Simulation summary

- L21 Fe₂TaAl, T/K = 600: r2SCAN meta-GGA Λ_median of heat-carrying phonons 90 nm, median vg of heat-carrying phonons 3.7 km/s, median relaxation time of heat-carrying phonons 25 ps
- Sr₃(BO₃)As (P6₃/mmc, no. 194), T/K = 600: r2SCAN meta-GGA Λ_median of heat-carrying phonons 9.9 nm, median vg of heat-carrying phonons 2.5 km/s, median relaxation time of heat-carrying phonons 4.1 ps
- HgGa4As4S (R3m), at 600 K: r2SCAN meta-GGA Λ_median of heat-carrying phonons 11 nm, median vg of heat-carrying phonons 2.1 km/s, median relaxation time of heat-carrying phonons 5.5 ps
- arsenopyrite-type rhodium diantimonide, T/K = 600: r2SCAN meta-GGA Λ_median of heat-carrying phonons 43 nm, median vg of heat-carrying phonons 2.4 km/s, median relaxation time of heat-carrying phonons 16 ps